Calculated properties

According to rSCAN, Sc2AlN3 [P3m1, #156] (remark: doubtful) has a directionally averaged hole effective mass (harmonic mean) of 2.708 m_0.
According to PBEsol, Ga2AlP3 [I-4m2, #119] has a directionally averaged hole effective mass (harmonic mean) of 0.252 m_0.
According to LDA, Sc5GaN6 [P-6m2, #187] has a directionally averaged hole effective mass (harmonic mean) of 0.316 m_0.
According to r²SCAN+D3(BJ), LiInO2 [P4/nmm] (remark: doubtful) has a directionally averaged hole effective mass (harmonic mean) of 2.634 m_0.
At the WC level, SiGe [P-6m2, #187] (remark: doubtful: the gap is so narrow that the bands may be inverted) shows a directionally averaged hole effective mass (harmonic mean) of 0.169 m_0.
At the PBEsol level, MgZn3O4 [R3m] shows a directionally averaged hole effective mass (harmonic mean) of 0.567 m_0.
At the PBEsol level, ScAlN2 [R-3m, #166] (-1.6% biaxial strain in the (0001) plane) shows a directionally averaged hole effective mass (harmonic mean) of 0.479 m_0, an E(ε) − E(0) of 9.381 meV atom⁻¹ and a mean in-plane stress (negative in compression) of -9.658 GPa.
According to PBEsol, BST50 (BaSrTi2O6) [Cm, #8] (-1.6% biaxial strain in the (010) plane) has a directionally averaged hole effective mass (harmonic mean) of 1.121 m_0, an E(ε) − E(0) of 6.749 meV atom⁻¹ and a mean in-plane stress (negative in compression) of -5.602 GPa.
According to PBEsol+D3(BJ), NaN3 [R-3m] (at 10 GPa) has a directionally averaged hole effective mass (harmonic mean) of 1.725 m_0.
According to LDA, orthorhombic BaBr2 [Pnma] (remark: doubtful) has a directionally averaged hole effective mass (harmonic mean) of 0.947 m_0.
At the PBEsol level, Ge4SnSiN8 [R3m, #160] shows a directionally averaged hole effective mass (harmonic mean) of 0.724 m_0.
According to r2SCAN, MgAl2GeN4 [I-4, #82] (on the lattice of MgGa2GeN4) (remark: doubtful) has a directionally averaged hole effective mass (harmonic mean) of 1.594 m_0.
At the PBEsol level, zinc-blende gallium arsenide (+1.5% shear strain between [110] and [001]) shows a directionally averaged hole effective mass (harmonic mean) of 0.059 m_0, an E(ε) − E(0) of 0.846 meV atom⁻¹ and a shear stress component of 0.797 GPa. When unstrained GaAs (F-43m) is measured, the hole mass is 0.45 m_e (300 K).
According to GLLB-SC, Cs2LiVS4 [Fddd] has a directionally averaged hole effective mass (harmonic mean) of 2.585 m_0.
At the PBEsol level, cubic rubidium sulfide (remark: doubtful) shows a directionally averaged hole effective mass (harmonic mean) of 2.475 m_0.
At the vdW-DF-cx level, Mg2Zn3O5 [R3m, #160] (-2% uniaxial strain along [0001]) shows a directionally averaged hole effective mass (harmonic mean) of 0.802 m_0.
According to PBEsol, calcite-type ScBO3 [R-3c] has a directionally averaged hole effective mass (harmonic mean) of 1.621 m_0.
At the PBEsol level, Ga2AlP2As [P3m1] shows a directionally averaged hole effective mass (harmonic mean) of 0.224 m_0, a Hill-averaged shear modulus G_H of 47.38 GPa, a VRH-averaged elastic modulus E of 118.8 GPa, a second-order elastic constant C11 of 151.9 GPa and a second-order elastic constant C12 of 48.70 GPa.
At the revPBE level, CdPbSe2 [P-4m2] shows a directionally averaged hole effective mass (harmonic mean) of 0.719 m_0.
According to PBE, YScO3 [P63/mmc] (-0.8% uniaxial strain along [1-100]) (remark: doubtful) has a directionally averaged hole effective mass (harmonic mean) of 1.411 m_0.
According to PBEsol, HfSn2SiO8 [Cmmm, #65] (+3% biaxial strain in the (001) plane, other dimensions held) has a directionally averaged hole effective mass (harmonic mean) of 1.900 m_0, an E(ε) − E(0) of 24.48 meV atom⁻¹ and a mean in-plane stress (negative in compression) of 11.25 GPa.
At the optB88-vdW level, Ga2Al2PAs3 [P-4m2, #115] shows a directionally averaged hole effective mass (harmonic mean) of 0.195 m_0.
According to PBE, BeHgS2 [R3m, #160] (+1.2% uniaxial strain along [0001]) has a directionally averaged hole effective mass (harmonic mean) of 0.357 m_0.
According to LDA, CsCaH3 [Pm-3m] (+1% biaxial strain in the (111) plane) has a directionally averaged hole effective mass (harmonic mean) of 0.700 m_0, an E(ε) − E(0) of 0.702 meV atom⁻¹ and a mean in-plane stress (negative in compression) of 0.615 GPa.